First-principles data

According to r²SCAN, Ni2FeS2 (C2) has a shear modulus of 46 GPa and a Young's modulus of 122 GPa.
At the HSE06 level, the (010) K2S2O5 surface (P21/m) (6.1 Å thick film) shows a computed band gap of 4.7 eV.
According to r²SCAN, Y8PtSe4S3 (R-3m) has a computed band gap with spin-orbit coupling of 0.00 eV.
At the r²SCAN + spin-orbit coupling level, ScTa2Fe3 (P4/mmm) shows a magnetic anisotropy constant of 2.99 MJ/m³ and a magnetic anisotropy energy of 0.55 meV per magnetic atom.